| Formula | Space group | System | Functional | Mean width of the phonons, as a share of their frequency, at 300 K by the Boltzmann equation in a learned potential [%] |
|---|---|---|---|---|
| monoclinic Cs$_{2}$Cu$_{2}$SiTe$_{4}$ | C2/c, no. 15 | temperature: 300 | Boltzmann equation in PET-MAD, on a structure that the potential relaxed and DFT didn't | 15.55 |
| orthorhombic CuMnO$_{4}$V | Cmcm, no. 63 | temperature: 300 | Boltzmann equation in PET-OMat, on a structure that the potential relaxed and DFT didn't | 26.20 |